Calculations on cubic CoRh3Si8 (Pm-3m) with DFT-PBEsol yield a linear CTE α_avg (300 K) of 7.739 10⁻⁶/K, a Gruneisen gamma at 300 K of 1.552, a heat capacity at constant pressure (300 K) of 266.9 J/(mol K) and an entropy at 298.15 K of 295.3 J/(mol K). Calculations on rhombohedral CaSn2Bi2 (R-3m) with r2SCAN+rVV10 yield a formation energy relative to the convex hull of 56 meV/atom, an E_coh of 3.18 eV atom⁻¹, a total DOS at the Fermi energy of 0.07 per eV per atom, a γ_band of 0.80 mJ/(mol K²), a volumetric mass density of 7.23 g/cm3 and a SOC-corrected formation energy of -0.313 eV atom⁻¹. Calculations on amorphous 55.5In2O3·26.4Ga2O3·18.2SnO2 with r2SCAN+rVV10 (remark: a learned potential made the glass) yield a vibrational contribution to the entropy at 300 K of 2.56 k_B per atom and a ZPVE of 64.1 meV/atom. With DFT (r2SCAN), we obtain for LaPdZn2Si (Imm2) a formation energy relative to the convex hull of 38 meV/atom, an E_coh of 3.78 eV atom⁻¹, a total DOS at the Fermi energy of 0.44 per eV per atom, a γ_band of 5.20 mJ/(mol K²) and a volumetric mass density of 7.13 g/cm3. With DFT (r2SCAN), we obtain for Hf8C4N (R-3m) a formation energy relative to the convex hull of 50 meV/atom, an E_coh of 7.61 eV atom⁻¹, a total DOS at the Fermi energy of 0.41 per eV per atom, a γ_band of 12.6 mJ/(mol K²), a volumetric mass density of 12.72 g/cm3 and a SOC-corrected formation energy of -0.981 eV atom⁻¹. Calculations on orthorhombic Y2FeB10 (Pbam) with DFT (r2SCAN) yield a formation energy relative to the convex hull of 18 meV/atom, an E_coh of 6.29 eV atom⁻¹, a total DOS at the Fermi energy of 0.13 per eV per atom, a γ_band of 4.0 mJ/(mol K²) and a volumetric mass density of 4.45 g/cm3. Calculations on Ti2Ag4Ni2B (I4/mmm) with PBEsol+DMFT yield a Sommerfeld constant of 64.233 mJ/(mol K²). Calculations on rhombohedral Ni3Sn4 (R-3m) with DFT (r2SCAN) yield a vibrational entropy at 50 K of 27.3 J/(mol K), a vibrational entropy at 100 K of 90.3 J/(mol K), a vibrational entropy at 200 K of 189.7 J/(mol K), a vibrational entropy at 298 K of 254.8 J/(mol K), a vibrational entropy at 600 K of 373.8 J/(mol K) and a vibrational entropy at 1000 K of 462.0 J/(mol K). In experiments on Ni3Sn4 (δ, C2/m), the standard entropy is 257.9 J/(mol K) (298 K). With DFT (r2SCAN), we obtain for rhombohedral BaAu6Zn12 (R-3m) a formation energy relative to the convex hull of 45 meV/atom, an E_coh of 2.39 eV atom⁻¹, a total DOS at the Fermi energy of 0.27 per eV per atom, a γ_band of 12.2 mJ/(mol K²), a volumetric mass density of 10.17 g/cm3 and a SOC-corrected formation energy of -0.288 eV atom⁻¹. With DFT (r2SCAN), we obtain for tetragonal Fe4Ir (I4/m) a formation energy relative to the convex hull of 5 meV/atom, an E_coh of 5.29 eV atom⁻¹, a total DOS at the Fermi energy of 0.43 per eV per atom, a γ_band of 5.10 mJ/(mol K²), a volumetric mass density of 11.09 g/cm3 and a SOC-corrected formation energy of -0.135 eV atom⁻¹. With DFT (r2SCAN), we obtain for SrGe(BO3)2 (R-3) a CV,m at 50 K of 20 J/(mol K), a CV,m at 100 K of 57 J/(mol K), a CV,m at 200 K of 117 J/(mol K), a CV,m at 298 K of 154 J/(mol K), a CV,m at 600 K of 210 J/(mol K) and a CV,m at 1000 K of 233 J/(mol K). Calculations on orthorhombic BaAu2SnS4 (I222) with r2SCAN+rVV10 yield a vibrational entropy at 50 K of 65.6 J/(mol K), a vibrational entropy at 100 K of 138.4 J/(mol K), a vibrational entropy at 200 K of 242.4 J/(mol K), a vibrational entropy at 298 K of 313.6 J/(mol K), a vibrational entropy at 600 K of 448.0 J/(mol K) and a vibrational entropy at 1000 K of 548.0 J/(mol K).